DFT results

Within DFT-r2SCAN, tetragonal LiRbS (P4/nmm) (absolute temperature 300 K) is found to have a lattice thermal conductivity within one 100 nm grain (a) of 2.0 W/(m K), a lattice thermal conductivity within one 100 nm grain (b) of 2.0 W/(m K) and a lattice thermal conductivity within one 100 nm grain (c) of 1.1 W/(m K).
rhombohedral CrS₂ (chromium disulfide) (R3m) (absolute temperature 300 K) was studied in r2SCAN+rVV10, where its lattice thermal conductivity within one 100 nm grain (a) equals 35 W/(m K), its lattice thermal conductivity within one 100 nm grain (b) equals 35 W/(m K) and its lattice thermal conductivity within one 100 nm grain (c) equals 1.3 W/(m K).
SnAs2O4 (P21/c) (at 300 K) was studied in DFT-r2SCAN, where its lattice thermal conductivity within one 100 nm grain (a) equals 0.96 W/(m K), its lattice thermal conductivity within one 100 nm grain (b) equals 0.84 W/(m K) and its lattice thermal conductivity within one 100 nm grain (c) equals 0.81 W/(m K).
Within DFT-r2SCAN, Zn2(BO3)(OH) (P21) (at 300 K) is found to have a lattice thermal conductivity within one 100 nm grain (c) of 1.9 W/(m K).
tetragonal Fe₄Si₃Ti (P4/mmm) (absolute temperature 600 K) was studied in DFT-r2SCAN, where its lattice thermal conductivity within one 100 nm grain (a) equals 17 W/(m K), its lattice thermal conductivity within one 100 nm grain (b) equals 17 W/(m K) and its lattice thermal conductivity within one 100 nm grain (c) equals 16 W/(m K).
gamma-sodium metaaluminate (absolute temperature 300 K) was studied in DFT-r2SCAN, where its lattice thermal conductivity within one 100 nm grain (a) equals 2.9 W/(m K), its lattice thermal conductivity within one 100 nm grain (b) equals 2.9 W/(m K) and its lattice thermal conductivity within one 100 nm grain (c) equals 4.6 W/(m K).
Within r2SCAN+rVV10, monoclinic Se₃Sn (P2₁/m) (absolute temperature 300 K) is found to have a lattice thermal conductivity within one 100 nm grain (a) of 0.89 W/(m K), a lattice thermal conductivity within one 100 nm grain (b) of 0.99 W/(m K) and a lattice thermal conductivity within one 100 nm grain (c) of 0.59 W/(m K).
Within DFT-r2SCAN, Ba2La2O5 (Pnma) (at 300 K) is found to have a lattice thermal conductivity within one 100 nm grain (a) of 1.1 W/(m K), a lattice thermal conductivity within one 100 nm grain (b) of 0.96 W/(m K) and a lattice thermal conductivity within one 100 nm grain (c) of 1.2 W/(m K).
monoclinic FeO₈P₂Sn (P2₁/m) (absolute temperature 300 K) was studied in r2SCAN+U, where its lattice thermal conductivity within one 100 nm grain (a) equals 3.6 W/(m K), its lattice thermal conductivity within one 100 nm grain (b) equals 4.2 W/(m K) and its lattice thermal conductivity within one 100 nm grain (c) equals 3.0 W/(m K).
orthorhombic Dy₂S₄Sr (Pnma) (absolute temperature 600 K) was studied in DFT-r2SCAN, where its lattice thermal conductivity within one 100 nm grain (a) equals 0.63 W/(m K), its lattice thermal conductivity within one 100 nm grain (b) equals 1.5 W/(m K) and its lattice thermal conductivity within one 100 nm grain (c) equals 0.83 W/(m K).
coesite (SiO2) (C2/c) (at 300 K) was studied in DFT-r2SCAN, where its lattice thermal conductivity within one 100 nm grain (a) equals 6.3 W/(m K), its lattice thermal conductivity within one 100 nm grain (b) equals 4.5 W/(m K) and its lattice thermal conductivity within one 100 nm grain (c) equals 6.3 W/(m K).
rhombohedral BaMnO₂₄Sr₇Ti₇ (R3m) (absolute temperature 300 K) was studied in r2SCAN+U, where its lattice thermal conductivity within one 100 nm grain (a) equals 4.8 W/(m K), its lattice thermal conductivity within one 100 nm grain (b) equals 4.8 W/(m K) and its lattice thermal conductivity within one 100 nm grain (c) equals 5.0 W/(m K).
Within DFT-r2SCAN, Ca2VN3 (C2/c) (at 600 K) is found to have a lattice thermal conductivity within one 100 nm grain (a) of 2.0 W/(m K), a lattice thermal conductivity within one 100 nm grain (b) of 1.7 W/(m K) and a lattice thermal conductivity within one 100 nm grain (c) of 1.9 W/(m K).
Within DFT-r2SCAN, K2MoO2(P2O7) (C2/c) (at 300 K) is found to have a lattice thermal conductivity within one 100 nm grain (a) of 0.59 W/(m K), a lattice thermal conductivity within one 100 nm grain (b) of 0.54 W/(m K) and a lattice thermal conductivity within one 100 nm grain (c) of 1.1 W/(m K).
trigonal CrO₆SmTe (P3̄1c) (absolute temperature 300 K) was studied in r2SCAN+U, where its lattice thermal conductivity within one 100 nm grain (a) equals 6.7 W/(m K), its lattice thermal conductivity within one 100 nm grain (b) equals 6.7 W/(m K) and its lattice thermal conductivity within one 100 nm grain (c) equals 5.3 W/(m K).
Within DFT-r2SCAN, dolomite-type barium titanium borate (absolute temperature 300 K) is found to have a lattice thermal conductivity within one 100 nm grain (a) of 3.2 W/(m K), a lattice thermal conductivity within one 100 nm grain (b) of 3.2 W/(m K) and a lattice thermal conductivity within one 100 nm grain (c) of 0.82 W/(m K).